First-principles data

compound	space group	system	theory	result	observed
tetragonal CdS₄Sn₃	No. 123	-	LDA	lowest optical-branch frequency at the BZ center (negative for an imaginary mode) 28.93 cm^-1	-
trigonal Cl₆KMgRh	No. 149	-	PET-OMAD-S (machine-learned potential)	lowest optical-branch frequency at the BZ center (negative for an imaginary mode) 67.88 cm^-1	-
rhombohedral As₂In₅N₂P	No. 160	-	PET-OMAD-S (machine-learned potential)	lowest optical-branch frequency at the BZ center (negative for an imaginary mode) 23.18 cm^-1	-
rhombohedral HgMgTe₂	No. 160	-	PBEsol	lowest optical-branch frequency at the BZ center (negative for an imaginary mode) 25.97 cm^-1; mean κ_lat (T = 300 K) 2.034 W/mK; phonon thermal conductivity perpendicular to the c-axis at 300 K 2.302 W/mK; lattice thermal conductivity κL along c at 300 K 1.499 W/mK; κl,avg (300 K, no isotope scattering) 2.049 W/mK	-
orthorhombic AlGa₂InSb₄	No. 38	-3% isotropic strain within the (100) plane	MACE-MPA-0 (machine-learned potential)	lowest optical-branch frequency at the BZ center (negative for an imaginary mode) 37.67 cm^-1	-
orthorhombic SiC (silicon carbide)	No. 44	-	PBEsol	lowest optical-branch frequency at the BZ center (negative for an imaginary mode) 243.6 cm^-1; mean κ_lat (T = 300 K) 203.3 W/mK; κl,avg (300 K, no isotope scattering) 220.2 W/mK	SiC (phase not stated): thermal conductivity 4.9 W/(cm K) (300 K)
tetragonal CdLiRbS₂	No. 119	-	PBEsol	lowest optical-branch frequency at the BZ center (negative for an imaginary mode) 52.37 cm^-1; direction-averaged optical dielectric constant 4.619; mean κ_lat (T = 300 K) 1.207 W/mK; phonon thermal conductivity perpendicular to the c-axis at 300 K 1.467 W/mK; lattice thermal conductivity κL along c at 300 K 0.688 W/mK; κl,avg (300 K, no isotope scattering) 1.217 W/mK	-
tetragonal In₂NiPdZn₂Zr₂	No. 115	-	MACE-MPA-0 (machine-learned potential)	lowest optical-branch frequency at the BZ center (negative for an imaginary mode) 11.12 cm^-1	-
CdSiP2	Pna21	-	HSE06	lowest optical-branch frequency at the BZ center (negative for an imaginary mode) 60.41 cm^-1	-
trigonal AcF₂I	No. 164	-	rVV10	lowest optical-branch frequency at the BZ center (negative for an imaginary mode) 34.76 cm^-1	-
LaAlTa2O8	P2/m	-	PBEsol	lowest optical-branch frequency at the BZ center (negative for an imaginary mode) 16.40 cm^-1; direction-averaged optical dielectric constant 4.978; isotropically averaged refractive index n(λ → ∞) 2.231	-
tetragonal Au₄BiIn₂Sb₂Sn₃	No. 121	-	r2SCAN	lowest optical-branch frequency at the BZ center (negative for an imaginary mode) 23.72 cm^-1	-
cubic RhSnV	No. 216	using the TaRhSn cell parameters	PBEsol	lowest optical-branch frequency at the BZ center (negative for an imaginary mode) 169.0 cm^-1	-
tetragonal Cu₂GeTe₄Zn	No. 82	ε = +2% along [100], all other strain components zero	PBEsol	lowest optical-branch frequency at the BZ center (negative for an imaginary mode) 54.68 cm^-1	-
tetragonal BeGeHgSe₄	No. 82	-	PBEsol	lowest optical-branch frequency at the BZ center (negative for an imaginary mode) 51.78 cm^-1	-
rhombohedral CMgSc₂	No. 166	using the MgSc₂O cell parameters	PBEsol	lowest optical-branch frequency at the BZ center (negative for an imaginary mode) 115.3 cm^-1; phonon-limited basal-plane resistivity at 300 K 21.76 μΩ·cm; phonon contribution to the c-axis resistivity at 300 K 173.7 μΩ·cm; electron-phonon mass enhancement parameter λ 0.412; average distance an electron travels between collisions at 300 K 5.749 nm	-